Ba3RuO6 [C2/m] by HSE06 hybrid DFT → effective mass of holes mh along the highest-mass direction 14 m_0, valence band DOS mass 7.0 m_0, effective valence band density of states (300 K) 4.6e+20 cm^-3
Chevrel-phase Mo6BaS8 by HSE06 hybrid DFT → effective mass of holes mh along the highest-mass direction 1.3 m_0, valence band DOS mass 2.3 m_0, effective valence band density of states (300 K) 8.9e+19 cm^-3